Simulation summary

Calculations on ScCoSb [F-43m] with r2SCAN yield a calculated density of 6.60 g/cm^3, a cohesive energy of 4.38 eV atom⁻¹ and a total DOS at the Fermi energy of 1.055 per eV per atom.
Calculations on alpha-NaH2N (uniaxially strained by +4.5% along [001]) with mBJ (remark: doubtful) yield a harmonic mean of the directional hole effective masses of 4.687 mₑ.
With derived from perturbation theory for the dielectric response (r2SCAN), we obtain for HfSe2I2 [C2/m] an in-plane birefringence of 0.115.
With r2SCAN+rVV10, we obtain for Hg6GeSe [P3m1] an atomic volume of 26.5 Å^3/atom.
Calculations on CuAg3In4S8 [Pm] with PBEsol yield a mixing energy relative to AgInS2 and CuInS2 in the Ama2 structure of 8.007 meV atom⁻¹.
With r2SCAN, we obtain for CoZnAl2 [P21/c] (NSP calculation) an atomic volume of 15.1 Å^3/atom.
With optB88-vdW, we obtain for BaSrCaBr6 [P312] a formation energy from the elements of -2.20 eV atom⁻¹.
With a learned potential, quasi-harmonic to first order, on a structure that the potential relaxed and DFT didn't, we obtain for TiCuGa2 [P4/mmm] a direction-averaged linear CTE at 300 K (MLIP) of 13.7 10⁻⁶/K, a mean linear thermal expansion coefficient from 300 to 1000 K predicted by a machine-learning potential of 14.3 10⁻⁶/K, a MLIP-predicted mode-averaged Gruneisen parameter at T = 300 K of 1.80, a thermal pressure coefficient αK_T at 300 K (MLIP) of 4.85 MPa/K, an a-axis CTE at 300 K (MLIP) of 14.6 10⁻⁶/K and a coefficient of thermal expansion in the b direction at 300 K calculated with a machine learning interatomic potential of 14.6 10⁻⁶/K.
With PBEsol, we obtain for zinc-blende ZnTe (under 1 GPa) a harmonic mean of the directional hole effective masses of 0.187 mₑ, a G_H of 24.54 GPa, an aggregate Young's modulus Y (VRH) of 64.16 GPa, a C11 of 76.37 GPa and a C12 of 45.00 GPa. In the lab, ZnTe (F-43m) at ambient pressure shows a shear modulus of 23.5 GPa, a Young's modulus of 61.1 GPa and a C11 of 71.3 GPa (300 K). In the lab, ZnTe (zincblende, F-43m) at ambient pressure shows a hole mass of 0.6 m_e and a C12 of 40.8 GPa (298 K).
Calculations on the MoNiSi (210) surface [Pnma] with RPBE yield a ΔE_C (RPBE) of 2.30 eV, a ΔE_O (RPBE) of -0.62 eV and a DFT-RPBE ΔΔE_ads(C − O) of 2.92 eV.
With r2SCAN, we obtain for RbCaI3 [Cmcm] a r2SCAN BTE coherent share of κ_lat at 300 K of 17 %, a ratio of maximum to minimum directional lattice thermal conductivity at 300 K from the Boltzmann transport equation with the r2SCAN functional of 2.40 and a 4-phonon to total scattering rate ratio for heat-carrying modes (phonon BTE, r2SCAN, 300 K) of 23 %.
With r2SCAN, we obtain for SrCa2Ge2O7 [I4/mmm] a net spin moment of 0.00 μB/atom.
Calculations on NaVN2 [Cmce] with r2SCAN yield a net spin moment of 0.00 μB/atom.
With vdW-DF2, we obtain for the LaNiBN (001) surface [P4/nmm] (slab thickness = 22.1 Å) a WF of 2.04 eV.
Calculations on a sheet of Ga2TeSe [R3m] (3 layers) with PBEsol+D3 yield a cleaving energy of 0.41 J/m^2.
Calculations on Tl2SbCl5 [C2] with HSEsol yield a calculated bandgap energy of 3.26 eV.
Calculations on NaBaBO3 [C2/m] with r2SCAN yield a calculated density of 4.50 g/cm^3, a formation energy ΔE_cp relative to the most competing phases of -36 meV atom⁻¹ and a cohesive energy of 5.71 eV atom⁻¹.
With r2SCAN+rVV10 with independent particles and HSE06's gap, at 589 nm, we obtain for NaNbOF4 [Cc] a birefringence Δn at 589 nm for a photon energy below the direct gap of 0.194 and a refractive index n at 589 nm (below the direct band gap) of 1.62.
With an optimally tuned hybrid (PBE-based), we obtain for KMgPO4 [P21/c] a calculated E_g^dir − E_g (optimally tuned hybrid) of 0.05 eV, a tuned short-range Fock exchange fraction α of 38.7 % and a spatial spread of the Wannier orbital on which the hybrid functional is tuned of 1.64 Å².
Calculations on Heusler LuAu2In with PBEsol with the coupling to phonons yield a Sommerfeld coefficient of 5.96 mJ/(mol K²).
With PET-OMAD-S (machine-learned potential), we obtain for HfTaCu2 [P-6m2] a formation energy from the elements of 0.24 eV atom⁻¹.
With PBEsol, we obtain for MgCdS2 [P3m1] a bulk modulus K of 60 GPa.
Calculations on TiH [P63/mmc] with r2SCAN (remark: the magnetic order is undecided) yield a net spin moment of 0.26 μB/atom.
Calculations on cubic antiperovskite Ba3SnO with r2SCAN yield a calculated density of 5.55 g/cm^3, a formation energy ΔE_cp relative to the most competing phases of -58 meV atom⁻¹, a cohesive energy of 4.07 eV atom⁻¹ and a total DOS at the Fermi energy of 0.02 per eV per atom.